Simulation summary

Cu4MoO5 (P4212) was studied in r²SCAN, where its V/N equals 13.0 Å³ per atom.